Calculated properties

Fe31Si12 (space group P321) was studied in r²SCAN, where its magnetization equals 1.73 T and its spin polarisation at the Fermi level equals -44 %.
ordered Hg0.2Zn0.4Cd0.4S0.2Te0.8 (space group C2) was studied in Stillinger-Weber (force field), where its energy relative to the composition-weighted average of HgZn4STe4 and HgCd4STe4 in their I-4 forms equals 5.242 meV atom⁻¹.